Computed values

| Crystal | Space group | Functional | Remark | Result |
|---|---|---|---|---|
| AsPN2Cl4 | Cm | PET-OMat-S+D3(BJ) (machine-learned potential) | - | unit-cell volume (16 atoms) 377.7 Å³ |
| tetragonal Ir8Ni | I4/mmm | HSE06 | - | volume of the conventional unit cell 246.1 Å³; number of formula units Z 2; volume per atom 13.67 Å³ |
| AuSe | C2/m | MS2 | - | unit cell volume (8 atoms) 191.8 Å³; volume per atom 23.98 Å³ |
| GaAlSb2 | R3m | PW91 | - | unit cell volume (hexagonal axes) 361.3 Å³; number of formula units Z 3 |
| orthorhombic Cr3Fe5 | Cmmm | PBEsol | doubtful | unit cell volume (16 atoms) 167.7 Å³ |
| tetragonal V4N3 | I4/mmm | PBEsol | - | unit-cell volume (14 atoms) 129.7 Å³; volume per atom 9.265 Å³ |
| trigonal ScInAlN3 | P3m1 | PBEsol | - | conventional cell volume 64.25 Å³; number of formula units Z 1; volume per atom 10.71 Å³ |
| tetragonal NaPVO4 | I-4 | r2SCAN | - | unit cell volume (14 atoms) 196.8 Å³ |